Reported measurements

By experiment, one obtains for CeMg3 (cubic, Fm-3m, Z = 4) a unit cell volume of 402.8 Å³.